DFT results

Crystal & Symmetry & Case & Functional & Remark & Result \\
\hline
monoclinic KAgZn3S2O2 & Cm & - & DFT-LDA & - & volume per atom 16.0 Å^3/atom \\
orthorhombic CsAgFeF6 & Pnma & - & r2SCAN+U & - & largest local spin moment inside an integration sphere 4.05 μ_B \\
triclinic C18H36La2O18S6 & P-1 & - & r2SCAN+rVV10 & - & distance to the convex hull 95 meV per atom; cohesive energy E_c 4.55 eV per atom; density 2.14 g/cm³ \\
Sr3GeO5 & P4/ncc & As on Ge's site & r2SCAN with HSE06 band edges & - & charge-state transition level (-/+) referenced to the VBM 3.16 eV; charge-state transition level (-/+) under the CBM 1.46 eV \\
tetragonal La5ZnSe4 & I4/m & - & r2SCAN+rVV10 & - & CIELAB lightness 64; a* coordinate in CIELAB color space 5; yellowness (b*) 23; chroma (C*_ab) 23 \\
hexagonal NaRh2NbO6 & P63/m & - & r2SCAN meta-GGA & - & ΔH_f -1.78 eV per atom \\
CaB2O4(101) [Pbcn] on top of CdSe(100) [F-43m] & - & - & r2SCAN+rVV10 & - & interfacial work of separation 0.37 J/m^2; minimum interfacial distance 2.26 Å; interface dipole -0.48 eV \\
NaTlCaBr6 & P-31c & - & r2SCAN+rVV10 & - & theoretical min. direct gap 1.90 eV; theoretical electronic band gap E_g with SOC included 1.84 eV \\
monoclinic Na3Tm2InSe6 & C2/m & hydrogen in an interstitial position, optimal growth conditions for forming the defect & r2SCAN+rVV10 with HSE06 band edges & - & energy of defect formation with the Fermi level at the gap centre 1.51 eV \\
monoclinic Y4Al4O11 & Pm & - & r2SCAN meta-GGA & - & maximum longitudinal piezoelectric stress coefficient 0.44 C/m²; max. longitudinal piezo coefficient d 1.6 pC/N; maximum piezoelectric strain constant in shear 3.6 pC/N; magnitude of the hydrostatic piezoelectric strain constant 1.5 pC/N; maximum g_33 over all directions 8.9 mV m/N; maximum piezoelectric coupling k² for the thickness mode 0.3 % \\
Fm-3m Cu(100) on Fm-3m LiF(100) & - & - & r2SCAN+rVV10 & this method failed a lab check: work of separation & interfacial work of separation 0.383 J/m^2 \\
monoclinic RbTlZnBr4 & P21/m & - & r2SCAN+rVV10 & - & distance to the convex hull 7 meV per atom; cohesive energy E_c 2.85 eV per atom; density 4.89 g/cm³; heat of formation with spin-orbit effects included -1.280 eV per atom \\
trigonal V2Fe & P-3m1 & at 5 GPa & r2SCAN meta-GGA & - & minimum optical phonon frequency ω_min at the Γ point (imaginary modes negative) 256.3 1/cm \\
orthorhombic Sc2RhCoGa4 & Amm2 & - & MACE-MPA-0 (machine-learned potential) & - & K_0 111 GPa \\
K3PS3 & R3m & - & evGW0@r2SCAN & - & theoretical band-gap energy 4.87 eV \\
TlSr2YCu2O7 & Pmm2 & - & r2SCAN meta-GGA & - & magnitude of the Cu spin magnetic moment with spin-orbit coupling 0.49 μ_B \\
tetragonal In2AsP & P-4m2 & chromium at the indium position & r2SCAN+rVV10 with HSE06 band edges & - & charge-state transition level (0/+) referenced to the VBM 0.23 eV; charge-state transition level (0/+) under the CBM 0.66 eV \\
Sn3SeS2 & P-3m1 & electrons & HSE06 with spin–orbit coupling & - & thermoelectric power (TEP) at 300 K with doping of 1e+18 per cubic centimetre -210 μV K⁻¹; thermoelectric power (TEP) at 300 K with doping of 1e+19 per cubic centimetre -244 μV K⁻¹; thermoelectric power (TEP) at 300 K with doping of 1e+20 per cubic centimetre -81 μV K⁻¹; thermoelectric power (TEP) at 300 K with doping of 1e+21 per cubic centimetre -25 μV K⁻¹ \\
weberite strontium pyroantimonate & - & conduction-band electrons & HSE06 with spin–orbit coupling & - & thermoelectric power (TEP) at 900 K with doping of 1e+18 per cubic centimetre -495 μV K⁻¹; thermoelectric power (TEP) at 900 K with doping of 1e+19 per cubic centimetre -300 μV K⁻¹; thermoelectric power (TEP) at 900 K with doping of 1e+20 per cubic centimetre -126 μV K⁻¹ \\
monoclinic CaCuScSe3 & P21/m & - & r2SCAN with spin–orbit coupling & The undoped crystal's own electrons and holes change the coefficient by 10 μV/K or more up to 10¹⁸ per cm³ at 600 K and up to 10¹⁹ at 900 K, and the second set's often at heavier doping and lower temperature too. Those values, of which some even have their sign reversed, hang on the gap, and on giving electrons and holes the same relaxation time. r2SCAN usually makes a gap too narrow. HSE06 gives these bands a gap of 1.21 eV & σ/τ (no doping, third principal direction, T = 300 K) 4.9e-06 ×10¹⁸ per Ω m s; σ/τ (no doping, third principal direction, T = 600 K) 0.0021 ×10¹⁸ per Ω m s; σ/τ (no doping, third principal direction, T = 900 K) 0.018 ×10¹⁸ per Ω m s \\
cubic Ti6Rh7Al16 & Fm-3m & - & DFT (PBEsol) & - & theoretical band-gap energy 0.00 eV \\
cubic InGa7As8 & F-43m & absolute temperature 600 K & r2SCAN meta-GGA & - & median mean free path (MFP) of heat-conducting phonons 110 nm; median speed of heat-carrying phonons 2.4 km s⁻¹; thermal-conductivity-weighted median phonon lifetime 39 ps \\
tetragonal ZnSb2 & P43212 & - & r2SCAN+rVV10 shifted to the HSE06 gap & - & theoretical absorption threshold measured from the band-gap energy 0.17 eV; direct absorption onset at α = 10 μm⁻¹ 1.91 eV; direct absorption coefficient at 589 nm 16 per μm; theoretical maximum power conversion efficiency of a 0.5 μm thick solar cell from direct absorption 28.1 % \\
tetragonal RaTc2P2 & I4/mmm & - & r2SCAN meta-GGA & - & volume per atom 21.2 Å^3/atom \\
beta-Si3N4 & P63/m & Pt on Si's site & HSE06 hybrid DFT & - & emission bandwidth at 300 K for hole capture by a center of charge -2 0.64 eV \\
W contact to N-terminated diamond(100) & - & - & r2SCAN with HSE06 band edges & this method failed its lab check & Schottky barrier Φ_n 3.20 eV; Schottky barrier Φ_p 2.10 eV \\
tetragonal SrZn2Ga6 & P4/mmm & - & r2SCAN meta-GGA & - & first-neighbor distance r(Zn–Zn) 2.42 Å; minimum zinc–gallium bond distance d_min 2.60 Å; first-neighbor distance r(Ga–Ga) 2.78 Å; minimum strontium–gallium bond distance d_min 3.41 Å \\
TlAuSnS3 & P21/m & - & r2SCAN with spin–orbit coupling & - & VB spin splitting 0.00 meV; linear spin-splitting coefficient for holes 0.00 eV Å; conduction-band spin splitting 0.00 meV; coefficient α of the linear-in-k spin splitting in the conduction band 0.00 eV Å \\
SrBiO3(010) [P21/c] on top of GeTe(110) [Fm-3m] & - & - & r2SCAN+rVV10 & - & interfacial work of separation 1.47 J/m^2; minimum interfacial distance 1.75 Å; interface dipole -0.18 eV \\
monoclinic La8RuIr2Pt & P2/m & - & r2SCAN meta-GGA & - & ω_p 2.47 eV; √⟨v_F²⟩ 3.09 ×10⁵ m/s; ρ·λ 26.6 ×10⁻¹⁶ Ω m²; ħω_p,min 2.37 eV; highest plasma frequency ω_p in any direction 2.61 eV; ρλ along the most favorable axis 24.4 ×10⁻¹⁶ Ω m² \\
triclinic C16H22N8NiO10 & P-1 & - & r2SCAN+rVV10 & - & Ni atomic magnetic moment μ(Ni) 1.68 μ_B \\
scheelite-type scandium vanadate & - & oxygen vacancy & r2SCAN with HSE06 band edges & - & no. of unpaired electrons for defect charge +2 0.00; no. of unpaired electrons for defect charge +1 1; no. of unpaired electrons for defect charge 0 0.00 \\